| compound | symmetry | theory | result |
|---|---|---|---|
| Zn$_3$IrAu$_2$ | #123 | r2SCAN+D3(BJ)-ATM | volume of the conventional unit cell 88.80 Å³; number of atoms in the cell 6; volume per atom 14.80 Å³ |
| Ti$_4$Ir$_2$In$_5$ | #10 | r2SCAN | volume of the conventional unit cell (11 atoms) 207.4 Å³ |
| tetragonal Dy1 Ni2 Sb2 | P4/nmm, no. 129 | PBE | volume of the conventional unit cell (10 atoms) 194.4 Å³ |
| Ba$_2$InSbTe$_5$ | #36 | r2SCAN+rVV10 | volume of the conventional unit cell (36 atoms) 1311 Å³ |
| β-GaN | - | r2SCAN | volume of the conventional unit cell (8 atoms) 91.51 Å³ |
| Ga$_3$AlP$_4$ | #8 | SevenNet-0+D3(BJ) (machine-learned potential) | volume of the conventional unit cell 322.7 Å³; number of formula units Z 2 |
| rock salt LiCl | #225 | r2SCAN | volume of the conventional unit cell 134.9 Å³; number of atoms in the cell 8 |
| KClO$_4$ | #216 | HSE06 | volume of the conventional unit cell 436.6 Å³; number of formula units Z 4 |
| BaPb$_3$SbSe$_2$Br | #71 | HSE06 | volume of the conventional unit cell (Z = 2) 541.3 Å³ |
| trigonal Te | P3121 | LDA | volume of the conventional unit cell 95.35 Å³; number of atoms in the cell 3 |
| PbGeO$_3$ | #148 | r2SCAN | volume of the conventional unit cell (hexagonal axes, Z = 18) 1543 Å³; volume per atom 17.15 Å³ |
| Ba$_2$AlNbO$_6$ | #225 | RPBE | volume of the conventional unit cell 531.5 Å³; number of formula units Z 4 |
| Ba3Hf3Al2As2 | P-4m2 | PBE | volume of the conventional unit cell (Z = 1) 366.3 Å³ |
| InGaTeS$_2$ | #36 | BEEF-vdW | volume of the conventional unit cell 557.1 Å³; number of atoms in the cell 20 |
| 2H-WTe2 | P63/mmc | PBE+rVV10L | volume of the conventional unit cell 153.2 Å³; number of formula units Z 2 |
| Cd$_2$SSe | #26 | PBEsol | volume of the conventional unit cell 211.8 Å³; number of formula units Z 2 |